First-principles data

1. Ru2RhP2 (P-3m1): DFT-r2SCAN total magnetic moment per formula unit 0.00 μB
2. Dy2InTe (Cmcm): DFT-r2SCAN (remark: 4f moments left out) magnetic moment 0.00 μB/formula unit
3. MgGa₂O₄ (magnesium gallate) (Pnma): DFT-r2SCAN magnetic moment per formula unit 0.00 μB
4. LuVBiO (Pmma): DFT-PBEsol total magnetic moment 0.00 μB/formula unit
5. NbNF₂ (P4mm): DFT-HSE06 net moment m per formula unit 0.00 μB
6. KBaMo₂O₆ (I-4m2): r²SCAN+U net moment m per formula unit 0.00 μB
7. L21 MnFe₂Si: RPBE (remark: other calculations of this phase find no net moment) total magnetic moment per formula unit 3.01 μB
8. Tl₂ZnB₂O₅ (C2/c): DFT-r2SCAN magnetic moment 0.00 μB/formula unit
9. TiNbO₄ (Cmmm): DFT-r2SCAN magnetic moment 0.85 μB per formula unit
10. YReB₄ (Pbam): r²SCAN+rVV10 total magnetic moment 0.00 μB/formula unit
11. NaGa3Si2N6 (P31m): DFT-r2SCAN magnetic moment 0.00 μB per formula unit
12. TaCoCu₂Al₄ (P4/mmm): DFT (LDA) total magnetic moment per formula unit 0.00 μB
13. CaMgSi (calcium magnesium silicide) (Pnma): DFT-r2SCAN magnetic moment 0.00 μB/formula unit
14. V₂O₅ (vanadium pentoxide) (C2/m): r²SCAN+rVV10 magnetic moment 0.00 μB per formula unit
15. KCo₄O₅ (C2/m): r²SCAN+U total spin moment 1.0 μB per formula unit
16. NaTlCr₄O₈ (Pmmn): PBE+U magnetic moment per formula unit 0.00 μB
17. Al₁₄P₈Te₉ (P2₁): DFT-r2SCAN net moment 0.00 μB/formula unit
18. TiMnFe₄ (F-43m): DFT-r2SCAN total spin moment per formula unit 11.33 μB
19. Pt₂ZrGa (P6₃/mmc): DFT-PBE net magnetic moment 0.00 μB/formula unit
20. BaSiO₃ (barium metasilicate) (Pbcm): r²SCAN+rVV10 magnetic moment 0.00 μB per formula unit
21. Np₂PuF₁₁ (Ibam): r²SCAN+U magnetic moment 11.00 μB per formula unit
22. Al₂Sn₂O₅ (P2₁): r²SCAN+rVV10 magnetic moment 0.00 μB per formula unit
23. SrAs₂S₄ (P1): r²SCAN+rVV10 net magnetic moment 0.00 μB per formula unit
24. MnZnTiO₄ (P4₁22): PBE+U net magnetic moment 0.00 μB/formula unit